DFT results

Formula & Method & Remark & Result \\
\hline
In0.5625Al0.0625Ga0.375As/In0.4375Al0.5625As on InP(001) & HSE06+SOC & - & CBM of In$_{0.4375}$Al$_{0.5625}$As relative to In$_{0.5625}$Al$_{0.0625}$Ga$_{0.375}$As 0.575 eV; VBM of In$_{0.5625}$Al$_{0.0625}$Ga$_{0.375}$As relative to In$_{0.4375}$Al$_{0.5625}$As 0.261 eV; calculated energy gap of In$_{0.5625}$Al$_{0.0625}$Ga$_{0.375}$As 0.691 eV; calculated energy gap of In$_{0.4375}$Al$_{0.5625}$As 1.53 eV \\
CdS/Hg0.625Cd0.375S on InP(001) & HSE06+SOC & - & CBM of Hg$_{0.625}$Cd$_{0.375}$S relative to CdS -0.733 eV; VBM of CdS relative to Hg$_{0.625}$Cd$_{0.375}$S -0.432 eV; calculated energy gap of CdS 2.09 eV; calculated energy gap of Hg$_{0.625}$Cd$_{0.375}$S 0.926 eV \\
Al$_{0.6875}$In$_{0.3125}$P–Ga$_{0.875}$Al$_{0.125}$As heterointerface, coherently strained to (001)-oriented AlAs & HSE06+SOC & - & CBM of Ga0.875Al0.125As relative to Al0.6875In0.3125P 0.060 eV; VBM of Al0.6875In0.3125P relative to Ga0.875Al0.125As -0.711 eV; calculated energy gap of Al0.6875In0.3125P 2.060 eV; calculated energy gap of Ga0.875Al0.125As 1.409 eV \\
Cd$_{0.625}$Zn$_{0.375}$Se–Hg$_{0.4375}$Zn$_{0.25}$Cd$_{0.1875}$Mg$_{0.125}$Se heterointerface, coherently strained to (001)-oriented InP & HSE06+SOC & - & CBM of Hg0.4375Zn0.25Cd0.1875Mg0.125Se relative to Cd0.625Zn0.375Se -0.482 eV; VBM of Cd0.625Zn0.375Se relative to Hg0.4375Zn0.25Cd0.1875Mg0.125Se -0.196 eV; calculated energy gap of Cd0.625Zn0.375Se 1.62 eV; calculated energy gap of Hg$_{0.4375}$Zn$_{0.25}$Cd$_{0.1875}$Mg$_{0.125}$Se 0.940 eV \\
In$_{0.4375}$Al$_{0.5}$Ga$_{0.0625}$Sb–Ga$_{0.75}$In$_{0.25}$Sb heterointerface, coherently strained to (001)-oriented In$_{0.125}$Al$_{0.875}$Sb & HSE06+SOC & - & CBM of Ga0.75In0.25Sb relative to In0.4375Al0.5Ga0.0625Sb -0.551 eV; VBM of In0.4375Al0.5Ga0.0625Sb relative to Ga0.75In0.25Sb -0.176 eV; calculated energy gap of In$_{0.4375}$Al$_{0.5}$Ga$_{0.0625}$Sb 1.05 eV; calculated energy gap of Ga0.75In0.25Sb 0.323 eV \\
Ga$_{0.75}$Al$_{0.25}$As–GaP$_{0.5625}$As$_{0.4375}$ heterointerface, coherently strained to (001)-oriented GaAs & HSE06+SOC & - & CBM of GaP0.5625As0.4375 relative to Ga0.75Al0.25As 0.0716 eV; VBM of Ga0.75Al0.25As relative to GaP0.5625As0.4375 0.0156 eV; calculated energy gap of Ga0.75Al0.25As 1.62 eV; calculated energy gap of GaP0.5625As0.4375 1.71 eV \\
In0.75Ga0.25As/In0.6875Al0.3125As0.625Sb0.375 on GaSb(001) & HSE06+SOC & - & CBM of In$_{0.6875}$Al$_{0.3125}$As$_{0.625}$Sb$_{0.375}$ relative to In$_{0.75}$Ga$_{0.25}$As 0.548 eV; VBM of In$_{0.75}$Ga$_{0.25}$As relative to In$_{0.6875}$Al$_{0.3125}$As$_{0.625}$Sb$_{0.375}$ -0.125 eV; calculated energy gap of In$_{0.75}$Ga$_{0.25}$As 0.194 eV; calculated energy gap of In$_{0.6875}$Al$_{0.3125}$As$_{0.625}$Sb$_{0.375}$ 0.617 eV \\
Zn$_{0.125}$Mg$_{0.875}$S$_{0.75}$Te$_{0.25}$–CdS heterointerface, coherently strained to (001)-oriented InP & HSE06+SOC & - & CBM of CdS relative to Zn$_{0.125}$Mg$_{0.875}$S$_{0.75}$Te$_{0.25}$ -1.214 eV; VBM of Zn$_{0.125}$Mg$_{0.875}$S$_{0.75}$Te$_{0.25}$ relative to CdS 0.364 eV; calculated energy gap of Zn$_{0.125}$Mg$_{0.875}$S$_{0.75}$Te$_{0.25}$ 2.943 eV; calculated energy gap of CdS 2.092 eV \\
In0.1875Ga0.8125N/GaN on GaN(0001) & HSE06+SOC & - & CBM of GaN relative to In$_{0.1875}$Ga$_{0.8125}$N 0.532 eV; calculated energy gap of In$_{0.1875}$Ga$_{0.8125}$N 2.385 eV; calculated energy gap of GaN 3.223 eV \\
In$_{0.125}$Al$_{0.25}$Ga$_{0.625}$P–AlAs heterointerface, coherently strained to (110)-oriented GaAs & HSE06+SOC & - & CBM of AlAs relative to In$_{0.125}$Al$_{0.25}$Ga$_{0.625}$P -0.102 eV; VBM of In$_{0.125}$Al$_{0.25}$Ga$_{0.625}$P relative to AlAs 0.056 eV; calculated energy gap of In$_{0.125}$Al$_{0.25}$Ga$_{0.625}$P 2.015 eV; calculated energy gap of AlAs 1.969 eV \\
SrGe0.75Hf0.25O3–AgSb0.25Nb0.75O3 heterointerface, coherently strained to (001)-oriented SrGe0.75Hf0.25O3 & a dielectric-dependent hybrid+SOC & this method failed a lab check: barrier for electrons & CBM of AgSb0.25Nb0.75O3 relative to SrGe0.75Hf0.25O3 -1.487 eV \\
GaAs0.75P0.25/GaAs on GaAs0.875P0.125(001) & HSE06+SOC & - & CBM of GaAs relative to GaAs$_{0.75}$P$_{0.25}$ -0.124 eV; VBM of GaAs$_{0.75}$P$_{0.25}$ relative to GaAs -0.110 eV; calculated energy gap of GaAs$_{0.75}$P$_{0.25}$ 1.570 eV; calculated energy gap of GaAs 1.335 eV \\
Ge$_{0.21875}$Si$_{0.78125}$–Ge$_{0.09375}$Si$_{0.90625}$ heterointerface, coherently strained to (001)-oriented Si$_{0.75}$Ge$_{0.25}$ & HSE06+SOC & - & CBM of Ge0.09375Si0.90625 relative to Ge0.21875Si0.78125 -0.108 eV; VBM of Ge0.21875Si0.78125 relative to Ge0.09375Si0.90625 0.0709 eV; calculated energy gap of Ge0.21875Si0.78125 1.02 eV; calculated energy gap of Ge0.09375Si0.90625 0.986 eV \\
CdS–InP$_{0.75}$As$_{0.25}$ heterointerface, coherently strained to (110)-oriented Hg$_{0.1875}$Cd$_{0.8125}$S & HSE06+SOC & this method failed a lab check: barrier for electrons & CBM of InP0.75As0.25 relative to CdS 0.143 eV \\
In0.375Al0.625As0.5625P0.4375–Ga0.6875In0.3125As heterointerface, coherently strained to (001)-oriented Ga0.6875In0.3125As & HSE06+SOC & - & CBM of Ga0.6875In0.3125As relative to In0.375Al0.625As0.5625P0.4375 -0.639 eV; VBM of In0.375Al0.625As0.5625P0.4375 relative to Ga0.6875In0.3125As -0.474 eV; calculated energy gap of In$_{0.375}$Al$_{0.625}$As$_{0.5625}$P$_{0.4375}$ 1.906 eV; calculated energy gap of Ga0.6875In0.3125As 0.793 eV \\
InAs–Al$_{0.625}$In$_{0.375}$As heterointerface, coherently strained to (001)-oriented InAs$_{0.25}$P$_{0.75}$ & HSE06+SOC & - & CBM of Al0.625In0.375As relative to InAs 0.843 eV; VBM of InAs relative to Al0.625In0.375As 0.348 eV; calculated energy gap of InAs 0.318 eV; calculated energy gap of Al0.625In0.375As 1.51 eV \\
Ge–Hg$_{0.25}$Zn$_{0.75}$S$_{0.5}$Se$_{0.5}$ heterointerface, coherently strained to (110)-oriented GaAs & HSE06+SOC & this method failed a lab check: barrier for electrons & CBM of Hg$_{0.25}$Zn$_{0.75}$S$_{0.5}$Se$_{0.5}$ relative to Ge -0.274 eV \\
Mg$_{0.3125}$Cd$_{0.125}$Zn$_{0.5625}$O–ZnO heterointerface, coherently strained to (0001)-oriented GaN & HSE06+SOC & - & CBM of ZnO relative to Mg$_{0.3125}$Cd$_{0.125}$Zn$_{0.5625}$O -0.080 eV; calculated energy gap of Mg$_{0.3125}$Cd$_{0.125}$Zn$_{0.5625}$O 2.659 eV; calculated energy gap of ZnO 2.459 eV \\
In$_{0.3125}$Ga$_{0.6875}$As$_{0.125}$Sb$_{0.875}$–In$_{0.25}$Al$_{0.75}$As$_{0.1875}$Sb$_{0.8125}$ heterointerface, coherently strained to (001)-oriented GaSb & HSE06+SOC & - & CBM of In$_{0.25}$Al$_{0.75}$As$_{0.1875}$Sb$_{0.8125}$ relative to In$_{0.3125}$Ga$_{0.6875}$As$_{0.125}$Sb$_{0.875}$ 0.715 eV; VBM of In$_{0.3125}$Ga$_{0.6875}$As$_{0.125}$Sb$_{0.875}$ relative to In$_{0.25}$Al$_{0.75}$As$_{0.1875}$Sb$_{0.8125}$ 0.367 eV; calculated energy gap of In$_{0.3125}$Ga$_{0.6875}$As$_{0.125}$Sb$_{0.875}$ 0.333 eV; calculated energy gap of In$_{0.25}$Al$_{0.75}$As$_{0.1875}$Sb$_{0.8125}$ 1.42 eV \\
In0.1875Ga0.8125As/In0.4375Ga0.5625P on GaAs(001) & HSE06+SOC & - & CBM of In$_{0.4375}$Ga$_{0.5625}$P relative to In$_{0.1875}$Ga$_{0.8125}$As 0.380 eV; VBM of In$_{0.1875}$Ga$_{0.8125}$As relative to In$_{0.4375}$Ga$_{0.5625}$P 0.540 eV; calculated energy gap of In$_{0.1875}$Ga$_{0.8125}$As 1.035 eV; calculated energy gap of In$_{0.4375}$Ga$_{0.5625}$P 1.955 eV \\
CdSe/CdSe0.6875Te0.3125 on CdSe(001) & HSE06+SOC & - & CBM of CdSe$_{0.6875}$Te$_{0.3125}$ relative to CdSe 0.140 eV; VBM of CdSe relative to CdSe$_{0.6875}$Te$_{0.3125}$ -0.437 eV; calculated energy gap of CdSe 1.39 eV; calculated energy gap of CdSe$_{0.6875}$Te$_{0.3125}$ 1.09 eV \\
Al$_{0.25}$In$_{0.75}$P–Al$_{0.5}$In$_{0.5}$As heterointerface, coherently strained to (001)-oriented InP & HSE06+SOC & - & CBM of Al0.5In0.5As relative to Al0.25In0.75P -0.103 eV; VBM of Al0.25In0.75P relative to Al0.5In0.5As -0.226 eV; calculated energy gap of Al0.25In0.75P 1.759 eV; calculated energy gap of Al0.5In0.5As 1.429 eV \\
In$_{0.25}$Al$_{0.625}$Ga$_{0.125}$Sb–In$_{0.875}$Al$_{0.125}$As$_{0.5625}$Sb$_{0.4375}$ heterointerface, coherently strained to (110)-oriented InAs$_{0.5625}$Sb$_{0.4375}$ & HSE06+SOC & - & CBM of In$_{0.875}$Al$_{0.125}$As$_{0.5625}$Sb$_{0.4375}$ relative to In$_{0.25}$Al$_{0.625}$Ga$_{0.125}$Sb -1.08 eV; VBM of In$_{0.25}$Al$_{0.625}$Ga$_{0.125}$Sb relative to In$_{0.875}$Al$_{0.125}$As$_{0.5625}$Sb$_{0.4375}$ 0.0492 eV; calculated energy gap of In$_{0.25}$Al$_{0.625}$Ga$_{0.125}$Sb 1.18 eV; calculated energy gap of In$_{0.875}$Al$_{0.125}$As$_{0.5625}$Sb$_{0.4375}$ 0.147 eV \\
SrTiO3/BiAl0.25Sc0.75O3 on KTaO3(001) & a dielectric-dependent hybrid+SOC & this method failed a lab check: barrier for electrons & CBM of BiAl$_{0.25}$Sc$_{0.75}$O$_3$ relative to SrTiO$_3$ 0.324 eV \\